Computed values

orthorhombic TlCaBr$_{3}$ (space group Cmcm) | r2SCAN+rVV10 | E$_{f}$ -1.78 eV atom⁻¹
Pt2Mo-type VNi2 (space group Immm), -1.6% biaxial strain in the (010) plane | OFR2 | calculated band gap 0.00 eV